Within r2SCAN, monoclinic Ba₃ScAl₂O₈ (space group C2/m) is found to have a field gradient Vzz (Sc) of 2.57 ×10²¹ V/m², a field gradient's asymmetry (Sc) of 0.75, a quadrupole coupling size (Sc) of 13.7 MHz, a highest NQR line (Sc) of 2.76 MHz, a field gradient Vzz (Al) of -0.58 ×10²¹ V/m² and a field gradient's asymmetry (Al) of 0.19.
hexagonal Ti₄InBiN₂ (space group P-6m2) was studied in r2SCAN, where its field gradient Vzz (In) equals -27.2 ×10²¹ V/m², its field gradient's asymmetry (In) equals 0.00, its quadrupole coupling size (In) equals 509 MHz, its highest NQR line (In) equals 84.8 MHz, its field gradient Vzz (Bi) equals -52.4 ×10²¹ V/m² and its field gradient's asymmetry (Bi) equals 0.00.
La3O2N (space group Fddd) was studied in r2SCAN, where its field gradient Vzz (N) equals -0.09 ×10²¹ V/m², its field gradient's asymmetry (N) equals 0.78, its quadrupole coupling size (N) equals 0.044 MHz and its highest NQR line (N) equals 0.042 MHz.
LaCu2SiP (space group I4mm) was studied in r2SCAN, where its field gradient Vzz (La) equals 1.54 ×10²¹ V/m², its field gradient's asymmetry (La) equals 0.00, its quadrupole coupling size (La) equals 7.67 MHz, its highest NQR line (La) equals 1.64 MHz, its field gradient Vzz (Cu) equals 1.34 ×10²¹ V/m² and its field gradient's asymmetry (Cu) equals 0.45.